First-principles data

| Crystal | Symmetry | Theory | Remark | Result |
|---|---|---|---|---|
| Be₂SrN₂ | P3̄m1 | r²SCAN | - | unit cell volume 51.05 Å³; number of atoms in the cell 5 |
| rock-salt CdO | - | PET-OMat-S (machine-learned potential) | - | unit cell volume 109.5 Å³; number of atoms in the cell 8; volume per atom 13.69 Å³ |
| Li₃P | P6/mmm | PET-OMat-S (machine-learned potential) | - | unit cell volume (Z = 1) 78.68 Å³; volume per atom 19.67 Å³ |
| TiZn₂O₄ | P3̄m1 | GGA-PBEsol | - | unit cell volume (Z = 2) 158.8 Å³ |
| Fr2Te | Fm-3m | r²SCAN | - | unit cell volume (Z = 4) 757.3 Å³ |
| chalcopyrite AlCuSe₂ | - | vdW-DF3-opt2 | - | unit cell volume 349.0 Å³; number of formula units Z 4; volume per atom 21.81 Å³ |
| SnGeSe₂ | R3̄m | SevenNet-l3i5 (machine-learned potential) | - | unit cell volume (hexagonal axes) 305.2 Å³; number of formula units Z 3 |
| AlTiRh₆ | Pmm2 | GGA-PBEsol | - | unit cell volume 110.3 Å³; number of atoms in the cell 8 |
| Pd₂LaBa | P4/mmm | GGA-PBEsol | - | unit cell volume (Z = 1) 102.8 Å³ |
| ScInN2 | C2/m | PET-OMAD-S (machine-learned potential) | - | unit cell volume 190.0 Å³; number of formula units Z 4; volume per atom 11.88 Å³ |
| Sn₂Ti₂S₅Se₃ | Pm | r²SCAN+D3(BJ) | - | unit cell volume 269.9 Å³; number of atoms in the cell 12; volume per atom 22.49 Å³ |
| Ga₂CuTi₆ | P6̄2m | r²SCAN | - | unit cell volume (9 atoms) 144.6 Å³ |
| MoFeMn₂O₆ | P1 | r²SCAN+U | - | unit cell volume 112.2 Å³; number of formula units Z 1 |
| InTiBr₆ | R3̄ | GGA-PBEsol | - | unit cell volume (hexagonal axes, Z = 3) 663.3 Å³ |
| cuprite Cu₂O | - | r²SCAN | - | unit cell volume 77.12 Å³; number of atoms in the cell 6 |
| MgKHF₂ | P3̄m1 | r²SCAN+rVV10 | - | unit cell volume 187.2 Å³; number of formula units Z 3; volume per atom 12.48 Å³ |
| AlIn₃P₂As₂ | C2 | LDA | - | unit cell volume 396.5 Å³; number of formula units Z 2 |
| C₈H₁₆CdCl₄N₆O₂ | P1̄ | r²SCAN+rVV10 | - | unit cell volume 816.2 Å³; number of formula units Z 2 |
| NiPd₂IrSi₄ | Pm | LDA | - | unit cell volume 108.9 Å³; number of atoms in the cell 8 |
| Sn₂Ag | Fm3̄m | r²SCAN | - | unit cell volume (Z = 4) 303.9 Å³; volume per atom 25.33 Å³ |
| Fe₃Mn | Cmmm | PET-OMat-S (machine-learned potential) | - | unit cell volume (Z = 2) 90.11 Å³ |
| Hg₂NaSI | P4/mmm | PET-OMAD-S (machine-learned potential) | - | unit cell volume (Z = 1) 146.6 Å³ |
| HoLiS₂ | R3̄m | r²SCAN+rVV10 | - | unit cell volume (hexagonal axes) 238.1 Å³; number of atoms in the cell 12; volume per atom 19.84 Å³ |
| P-WCu₂S₄ | - | r²SCAN | - | unit cell volume (Z = 1) 159.5 Å³ |
| CaF2-type CoSi₂ | - | vdW-DF3-opt2 | - | unit cell volume (Z = 4) 152.5 Å³ |
| Al3P2Sb | I-4m2 | GGA-PBEsol | - | unit cell volume 277.4 Å³; number of formula units Z 2; volume per atom 23.11 Å³ |
| SrPd2InGe | P4/nmm | r²SCAN | - | unit cell volume (10 atoms) 213.0 Å³; volume per atom 21.30 Å³ |
| Ti₆NiNa₂N₉ | C2/m | r²SCAN | - | unit cell volume (72 atoms) 765.4 Å³ |
| IrAsP | P2₁/c | r²SCAN | - | unit cell volume 197.4 Å³; number of atoms in the cell 12 |
| AlAuFeTa | F4̄3m | LDA | not the ground state | unit cell volume (Z = 4) 234.9 Å³ |
| AuVNb | Cmmm | TM | - | unit cell volume (12 atoms) 191.4 Å³ |
| CaCu6Ge2 | P4/mmm | r²SCAN | - | unit cell volume (Z = 1) 132.5 Å³ |